First-principles data

* YAu₄Zn₃(101̄0) (space group #166), 5.1 Å film: LDA N(E) within ~0.2 eV of E_F 0.479 states/eV per atom
* VAu₅As (space group #123), on the lattice of VPd5As: LDA N(E) within ~0.2 eV of E_F 0.740 states/eV per atom, spin polarisation of the electronic states near the Fermi level 29.92 %, maximum site-projected spin moment 1.833 μB, E_MAE (easy axis > 0) 0.184 meV/atom, magnetocrystalline anisotropy energy density (positive for an easy axis) 2.008 MJ/m³, orbital moment of the most magnetic element 0.064 μB
* BaTaN2 (space group R-3m): HSE06 N(E) within ~0.2 eV of E_F 0.291 states/eV per atom, average Fermi velocity 7.073 10⁵ m/s, G_VRH 121.9 GPa, Young's modulus (Voigt–Reuss–Hill average) 298.4 GPa, elastic constant C11 351.8 GPa, elastic constant C12 107.3 GPa
* BaCo2Sn2 (space group I4/mmm): HSE06 (remark: doubtful: the cell isn't fully relaxed) N(E) within ~0.2 eV of E_F 0.475 states/eV per atom, spin polarisation of the electronic states near the Fermi level -30.65 %, maximum site-projected spin moment 2.372 μB
* SrCoCuGa₂ (space group #123): PBEsol N(E) within ~0.2 eV of E_F 0.432 states/eV per atom
* Ru₃PtNiAl₅ (space group #99), +3% shear strain between [001] and [100]: r2SCAN+SOC N(E) within ~0.2 eV of E_F 0.383 states/eV per atom
* Sc2AgGa3 (space group P3m1): LDA N(E) within ~0.2 eV of E_F 0.290 states/eV per atom
* Pb3Ge3Si2 (space group Pmm2), on the lattice of Sn3Ge3Si2: r2SCAN N(E) within ~0.2 eV of E_F 0.140 states/eV per atom
* ordered CdSn₀.₅Ge₀.₅As₂ (space group #121), +1.5% shear strain between [110] and [001]: LDA N(E) within ~0.2 eV of E_F 0.121 states/eV per atom
* RhNiCu (space group #156): PBEsol+SOC N(E) within ~0.2 eV of E_F 1.200 states/eV per atom, maximum site-projected spin moment 0.645 μB, maximum magnitude of the site-projected orbital moment 0.056 μB
* Y₂Sc₄Sn₃O₂(101) (space group #139), 12.8 Å film: optB88-vdW N(E) within ~0.2 eV of E_F 0.640 states/eV per atom
* Fe₅CoNi₄(110) (space group #83), 7.9 Å film: HISS (remark: doubtful: the cells may be in different spin or electronic states, so their differences needn't come from the stated change) N(E) within ~0.2 eV of E_F 0.151 states/eV per atom, spin polarisation of the electronic states near the Fermi level 48.25 %, maximum site-projected spin moment 3.399 μB
* HfAuN(010) (space group #59), 10.1 Å film: PBEsol (remark: doubtful) N(E) within ~0.2 eV of E_F 0.313 states/eV per atom
* Mg₂Ir₂Ga₃ (space group #12): LDA N(E) within ~0.2 eV of E_F 0.371 states/eV per atom
* Y₃ScGeBiSe₂ (space group #6), on the lattice of Y3ScGeBiTe2: MS-PBEl N(E) within ~0.2 eV of E_F 0.320 states/eV per atom
* ordered Ta₀.₂₅Nb₀.₇₅Mo (space group #47): HSE06 N(E) within ~0.2 eV of E_F 0.535 states/eV per atom
* A15 Cr₃Os: r2SCAN (remark: doubtful: the average over energy may be far from the value at the Fermi level itself, and can even change the other way) N(E) within ~0.2 eV of E_F 1.194 states/eV per atom
* ordered Hf₀.₅Ti₀.₅SeTe (space group #12), on the lattice of HfSnSe2Te2: r2SCAN+rVV10 (remark: doubtful: the average over energy may be far from the value at the Fermi level itself, and can even change the other way) N(E) within ~0.2 eV of E_F 0.283 states/eV per atom
* Ca₂Ag₂AlSn₃ (space group #8), at 0.5 GPa: HSE06 N(E) within ~0.2 eV of E_F 0.327 states/eV per atom
* RhSi₂ (space group #225): HSE06 N(E) within ~0.2 eV of E_F 0.283 states/eV per atom, average Fermi velocity 10.09 10⁵ m/s
* SnAsSe₃, 2D sheet: rev-vdW-DF2 N(E) within ~0.2 eV of E_F 0.534 states/eV per atom
* CaFePN(100) (space group #129), 3.6 Å film: PBEsol N(E) within ~0.2 eV of E_F 0.609 states/eV per atom, spin polarisation of the electronic states near the Fermi level -44.73 %, maximum site-projected spin moment 1.560 μB
* Sc₅AgAu₄ (space group #123): PBEsol (remark: doubtful) N(E) within ~0.2 eV of E_F 0.827 states/eV per atom
* RhCoNi2Cu2 (space group Cm): HISS N(E) within ~0.2 eV of E_F 0.274 states/eV per atom, spin polarisation of the electronic states near the Fermi level -9.03 %, maximum site-projected spin moment 2.027 μB